DFT results

1. LiBO2 [I-42d], Cl on O's site: r2SCAN with HSE06 band edges charge-state transition level (+/-) referenced to the VBM 6.86 eV, charge-state transition level (+/-) under the CBM 2.35 eV
2. Hg3 Mg1 S4 [P$\bar{4}$3m, no. 215], Li substitutional on Hg: HSE06 charge-state transition level (+/-) referenced to the VBM 0.47 eV, charge-state transition level (+/-) under the CBM 0.90 eV
3. alpha-boron suboxide, F substitutional on O: r2SCAN with HSE06 band edges charge-state transition level (+/0) referenced to the VBM 2.40 eV, charge-state transition level (+/0) under the CBM 0.41 eV, charge-state transition level (0/-) referenced to the VBM 2.73 eV, charge-state transition level (0/-) under the CBM 0.08 eV
4. scheelite strontium tungstate [I4$_1$/a, no. 88], Cl substitutional on O: HSE06 (remark: further charges may be stable) charge-state transition level (+/0) referenced to the VBM 3.89 eV, charge-state transition level (+/0) under the CBM 2.16 eV
5. Sc1 Se2 [C2/m, no. 12], H interstitial: r2SCAN with HSE06 band edges charge-state transition level (+/0) referenced to the VBM 0.88 eV, charge-state transition level (+/0) under the CBM 0.02 eV
6. C6H2PO2F5 [P21], S on F's site, site 2a at 0.22 0.74 0.64: HSE06 charge-state transition level (+/0) referenced to the VBM 0.55 eV, charge-state transition level (+/0) under the CBM 4.49 eV, charge-state transition level (0/-) referenced to the VBM 2.88 eV, charge-state transition level (0/-) under the CBM 2.16 eV
7. Cl1 In1 S4 Sb2 [C2/m, no. 12], vacant Cl site: DD-RSH-CAM (remark: further charges may be stable) charge-state transition level (+/-) referenced to the VBM 2.23 eV, charge-state transition level (+/-) under the CBM 0.08 eV
8. Ca2 S5 Sb2 [P2$_1$/c, no. 14], Sb interstitial: r2SCAN+rVV10 with HSE06 band edges (remark: further charges may be stable) charge-state transition level (3+/2+) referenced to the VBM 0.18 eV, charge-state transition level (3+/2+) under the CBM 1.96 eV, charge-state transition level (2+/+) referenced to the VBM 1.13 eV, charge-state transition level (2+/+) under the CBM 1.01 eV, charge-state transition level (+/0) referenced to the VBM 1.38 eV, charge-state transition level (+/0) under the CBM 0.76 eV
9. AlN (aluminum nitride), defect pair of a Ge substitutional on Al and a Ti substitutional on Al: r²SCAN charge-state transition level (2+/+) referenced to the VBM 2.57 eV, charge-state transition level (+/-) referenced to the VBM 3.78 eV, charge-state transition level (-/2-) referenced to the VBM 4.80 eV
10. Ba2CaUO6 [C2/m], V on U's site: r2SCAN with HSE06 band edges charge-state transition level (2+/+) referenced to the VBM 0.80 eV, charge-state transition level (2+/+) under the CBM 3.32 eV, charge-state transition level (+/-) referenced to the VBM 1.40 eV, charge-state transition level (+/-) under the CBM 2.71 eV
11. ZnWO$_4$ (zinc tungstate) [P2/c, no. 13], W interstitial: HSE06 (remark: further charges may be stable) charge-state transition level (6+/4+) referenced to the VBM 1.51 eV, charge-state transition level (6+/4+) under the CBM 2.87 eV, charge-state transition level (4+/2+) referenced to the VBM 2.29 eV, charge-state transition level (4+/2+) under the CBM 2.10 eV, charge-state transition level (2+/+) referenced to the VBM 3.12 eV, charge-state transition level (2+/+) under the CBM 1.27 eV
12. C-type dysprosia, Al substitutional on Dy, site 8a at 0 0 0: DD-RSH-CAM (remark: further charges may be stable; 4f levels left out) charge-state transition level (4+/3+) referenced to the VBM 1.32 eV, charge-state transition level (4+/3+) under the CBM 5.59 eV, charge-state transition level (3+/2+) referenced to the VBM 1.97 eV, charge-state transition level (3+/2+) under the CBM 4.94 eV, charge-state transition level (2+/0) referenced to the VBM 2.02 eV, charge-state transition level (2+/0) under the CBM 4.89 eV
13. Cd1 Se2 Zn1 [I$\bar{4}$2d, no. 122], In substitutional on Cd: r2SCAN+rVV10 with HSE06 band edges charge-state transition level (+/0) referenced to the VBM 1.88 eV, charge-state transition level (+/0) under the CBM 0.02 eV
14. HoTaO4 [C2/c], interstitial H: r2SCAN with HSE06 band edges (remark: 4f levels left out) charge-state transition level (+/-) referenced to the VBM 4.04 eV, charge-state transition level (+/-) under the CBM 1.68 eV
15. La4Bi2S9 [Pnma], Bi on S's site, site 4c at 0.44 0.25 0.21: HSE06 (remark: further charges may be stable) charge-state transition level (3+/+) referenced to the VBM 0.63 eV, charge-state transition level (3+/+) under the CBM 1.07 eV, charge-state transition level (+/-) referenced to the VBM 1.10 eV, charge-state transition level (+/-) under the CBM 0.60 eV
16. MgHgSe2 [Cm], Hg vacancy, site 2a at 0.75 0 0.24: r2SCAN+rVV10 with HSE06 band edges charge-state transition level (-/2-) referenced to the VBM 0.94 eV, charge-state transition level (-/2-) under the CBM 0.56 eV